## Sr3BiO5 in P1, No. 1
PET-MAD, harmonic, on a structure that the potential relaxed and DFT didn't results
upper-to-lower edge frequency ratio of the lowest phonon band gap (machine-learning potential, 1 if no gap): 1.04
zero-point energy from a machine-learned potential: 47.4 meV per atom
vibrational entropy at 298 K from a machine-learning potential: 243.9 J/(mol K)

## YMnCoB2 in I-4m2, No. 119
DFT-r2SCAN results
energy above the ground-state hull: 61 meV per atom
cohesive energy E_c: 5.32 eV atom⁻¹
D(E_F): 0.35 per eV per atom
band value of the electronic specific heat coefficient: 4.10 mJ/(mol K²)
crystallographic density D_x: 6.14 g/cm3

## Fe2CoZnC in C2/m
DFT-r2SCAN results
energy above the ground-state hull: 219 meV per atom
cohesive energy E_c: 4.51 eV atom⁻¹
D(E_F): 0.37 per eV per atom
band value of the electronic specific heat coefficient: 4.40 mJ/(mol K²)
crystallographic density D_x: 7.48 g/cm3

## cubic perovskite BaNbO3 in Pm-3m, at 15 GPa
DFT-PBEsol results
lowest optical phonon frequency at Γ (imaginary shown as negative): 157.4 cm⁻¹
mean linear thermal expansivity at 300 K: 4.282 ×10⁻⁶ K⁻¹
mean Gruneisen parameter ⟨γ⟩ (300 K): 1.264
isobaric heat capacity at 300 K: 98.55 J/(mol K)
entropy at 298.15 K: 100.20 J/(mol K)

## Ti2W in I4/mmm, -1.5% biaxial strain in the (001) plane
PBEsol+DMFT results
coefficient of the T-linear term in the electronic heat capacity: 13.725 mJ/(mol K²)

## TiVCo2Sb2 in P-4m2, No. 115
PBEsol+DMFT results
coefficient of the T-linear term in the electronic heat capacity: 45.672 mJ/(mol K²)

## Hf2Zr2C3 in C2/m
DFT-r2SCAN results
energy above the ground-state hull: 18 meV per atom
cohesive energy E_c: 7.65 eV atom⁻¹
D(E_F): 0.30 per eV per atom
band value of the electronic specific heat coefficient: 4.97 mJ/(mol K²)
crystallographic density D_x: 9.32 g/cm3
heat of formation with spin-orbit effects included: -0.949 eV atom⁻¹

## V4MoPt5 in P4/mmm, No. 123
DFT-r2SCAN results
energy above the ground-state hull: 44 meV per atom
cohesive energy E_c: 5.84 eV atom⁻¹
D(E_F): 0.80 per eV per atom
band value of the electronic specific heat coefficient: 18.9 mJ/(mol K²)
crystallographic density D_x: 14.67 g/cm3
heat of formation with spin-orbit effects included: -0.564 eV atom⁻¹

## Mg2GaBi in P4/mmm, No. 123
DFT-r2SCAN results
energy above the ground-state hull: 181 meV per atom
cohesive energy E_c: 2.21 eV atom⁻¹
D(E_F): 0.30 per eV per atom
band value of the electronic specific heat coefficient: 2.80 mJ/(mol K²)
crystallographic density D_x: 5.92 g/cm3
heat of formation with spin-orbit effects included: -0.058 eV atom⁻¹

## Ba7Cd2Zn4Hf4O21 in I-4m2, No. 119
r2SCAN, harmonic results
first phonon band gap edge ratio from r2SCAN (upper/lower, 1 when there is no gap): 1.03
zero-point energy (r2SCAN): 51.0 meV per atom
vibrational contribution to the entropy at 298 K using the r²SCAN functional: 1015 J/(mol K)

## NbNi3 in Fmmm, No. 69
PBEsol+DMFT results
coefficient of the T-linear term in the electronic heat capacity: 4.588 mJ/(mol K²)

## KGa3 in I-4m2, No. 119
DFT-r2SCAN results
constant-volume heat capacity at 50 K: 42.4 J/(mol K)
constant-volume heat capacity at 100 K: 74.4 J/(mol K)
constant-volume heat capacity at 200 K: 91.6 J/(mol K)
constant-volume heat capacity at 298 K: 96.0 J/(mol K)
constant-volume heat capacity at 600 K: 98.8 J/(mol K)
constant-volume heat capacity at 1000 K: 99.6 J/(mol K)

## La2Ni4P3 in I-4m2, No. 119
DFT-r2SCAN results
energy above the ground-state hull: 61 meV per atom
cohesive energy E_c: 5.08 eV atom⁻¹
D(E_F): 0.28 per eV per atom
band value of the electronic specific heat coefficient: 5.94 mJ/(mol K²)
crystallographic density D_x: 6.84 g/cm3

## La2Au4Zn5 in Fmmm
DFT-r2SCAN results
energy above the ground-state hull: 11 meV per atom
cohesive energy E_c: 3.20 eV atom⁻¹
D(E_F): 0.40 per eV per atom
band value of the electronic specific heat coefficient: 10.4 mJ/(mol K²)
crystallographic density D_x: 10.45 g/cm3
heat of formation with spin-orbit effects included: -0.586 eV atom⁻¹

## ordered Ga0.25Al0.75N in Pm, No. 6
DFT-PBEsol results
lowest optical phonon frequency at Γ (imaginary shown as negative): 171.4 cm⁻¹
mean linear thermal expansivity at 300 K: 3.279 ×10⁻⁶ K⁻¹
mean Gruneisen parameter ⟨γ⟩ (300 K): 0.794
isobaric heat capacity at 300 K: 31.84 J/(mol K)
entropy at 298.15 K: 23.32 J/(mol K)

## Ni6GaSn in P-6m2, No. 187
DFT-r2SCAN results
energy above the ground-state hull: 30 meV per atom
cohesive energy E_c: 4.43 eV atom⁻¹
D(E_F): 0.59 per eV per atom
band value of the electronic specific heat coefficient: 11.04 mJ/(mol K²)
crystallographic density D_x: 9.47 g/cm3
heat of formation with spin-orbit effects included: -0.176 eV atom⁻¹